DFT results

r2SCAN predicts that CuScSnSeS2 (Cmcm) has a gap slope with pressure of -42.5 meV/GPa, a calculated gap slope with log volume of 2.43 eV, a calculated least direct gap slope with log volume of -1.19 eV and a hydrostatic bulk modulus of 57.2 GPa. r2SCAN+rVV10 predicts that Cd2GeSiAs4 (I-4) has a gap slope with pressure of 93.7 meV/GPa, a calculated gap slope with log volume of -6.31 eV, a calculated least direct gap slope with log volume of -6.31 eV and a hydrostatic bulk modulus of 67.3 GPa. r2SCAN+rVV10 predicts that Ta2Se9 (P-1) has a gap slope with pressure of -113 meV/GPa, a calculated gap slope with log volume of 2.09 eV, a calculated least direct gap slope with log volume of 2.03 eV and a hydrostatic bulk modulus of 18.4 GPa. r2SCAN+rVV10 gives CsReCl4 (Ama2) a gap slope with pressure of -12.8 meV/GPa, a calculated gap slope with log volume of 0.23 eV, a calculated least direct gap slope with log volume of 0.18 eV and a hydrostatic bulk modulus of 17.9 GPa. r2SCAN gives sillenite-type Bi12TiO20 a gap slope with pressure of -35.8 meV/GPa, a calculated gap slope with log volume of 2.22 eV and a hydrostatic bulk modulus of 61.9 GPa.